1. 15R-SiC in R3m, at 10 GPa: DFT-PBEsol (remark: without LO-TO splitting) top zone-centre optical mode 965 cm-1; vs lab value: SiC (15R, R3m) at ambient pressure: highest zone-centre phonon = 965 cm⁻¹ (Raman)
2. Sn2CdBeSb4 in #121: DFT-PBEsol volume per atom 30.7 Å³/atom
3. Sr3BiO6 in R-3, -1% uniaxial strain along [0001]: DFT (LDA) volume per atom 16.0 Å³/atom
4. Cu4CdCaO6 in #25, +1% biaxial strain parallel to (001): PET-MAD-S 1.6 (machine-learned potential) volume per atom 12.0 Å³/atom
5. Co2GdSiP in #107: DFT-r2SCAN shortest Co–P bond length 2.23 Å, shortest Co–Si bond length 2.26 Å, shortest Gd–P bond length 3.02 Å
6. SnCo13La6 in #140: DFT-r2SCAN DOS at the Fermi level (SOC included) 0.63 per eV per atom
7. Pb2O3 in #14, at 300 kelvin: DFT-r2SCAN a-axis lattice thermal conductivity 1.8 W/m·K, κ_L along b 2.2 W/m·K, lattice thermal conductivity along the c axis 2.1 W/m·K
8. C12H12Na2O14Rb2 in P-1: r²SCAN+rVV10 C45 14.5 GPa, C46 13.1 GPa, C56 10.0 GPa
9. InBaGe in #156: DFT-r2SCAN mean Bader charge on barium atoms 1.23 e, mean Bader charge on indium atoms -0.26 e, mean Bader charge on germanium atoms -0.97 e
10. GaIrFeV in #216: DFT-r2SCAN mean Bader charge on vanadium atoms 1.15 e, mean Bader charge on iron atoms 0.07 e, mean Bader charge on iridium atoms -1.58 e, mean Bader charge on gallium atoms 0.36 e
11. Bi2PtBa2 in #12: r²SCAN+rVV10 unscreened free-electron (Drude) plasma energy 2.35 eV, smallest principal value of unscreened ħω_p 1.33 eV, ħω of the lowest plasmon 10.72 eV, solar absorptance at zero transmittance 59 %, T_vis of a 10 nm film 40 %, width of the hyperbolic region 0.00 eV
12. C14H14IN3 in P-1: r²SCAN+rVV10 formation energy from the elements -0.05 eV per atom